compound & space group & functional & unit cell volume (24 atoms) [Å³] & volume per atom [Å³] \\
\hline
monoclinic InO₄W & C2/m, No. 12 & HSE06 & 284.8 & 11.87 \\